Calculated properties

melilite-type Sr2MgGe2O7, F at the O position, Wyck. 4e, frac. coords [0.36, 0.86, 0.73] by r²SCAN with HSE06 band edges => E_ZPL (hole capture, initial charge -1) 3.80 eV, lattice relaxation energy for hole capture by the -1 charge state 2.02 eV, PL band maximum ħω_max for radiative capture of a VBM hole in charge state -1 1.78 eV, PL FWHM (300 K, hole capture, initial charge -1) 0.82 eV
Nb3VSe10 in Pm, (001) in-plane biaxial strain of +1% by r²SCAN+D3(BJ) => unit cell dimension a 8.217 Å, cell parameter along the b axis 4.958 Å, c-axis length 8.849 Å, theoretical density 5.157 g/cm³, average nearest-neighbor distance 2.377 Å, minimum first-shell distance around Nb 2.276 Å
Hf2Zr3Rh3 in Immm by DFT-r2SCAN => λ_dip (reflectance) 400 nm, reflectivity at the dip wavelength 44 %
InGeSbO6 in P4_2nm, T = 600 K by DFT-r2SCAN => third-order anharmonic force in classically sampled thermal configurations as a percent of the harmonic force 18, four-phonon percentage of the total scattering rate of heat-carrying phonons 6, coherence contribution to lattice thermal conductivity in percent 8